| formula | symmetry | system | theory | result |
|---|---|---|---|---|
| Sn<sub>x</sub>Si<sub>1−x</sub>O<sub>2</sub> (x = 0.929) | P4<sub>2</sub>/mnm, tetragonal | random substitutional alloy | HSE06 | calculated band gap 2.85 eV |
| C<sub>9</sub>H<sub>12</sub>INO<sub>3</sub> | P2<sub>1</sub>, monoclinic | - | r2SCAN+rVV10 | magnitude of the I quadrupole coupling constant 1756 MHz; highest pure quadrupole resonance frequency of iodine 526 MHz |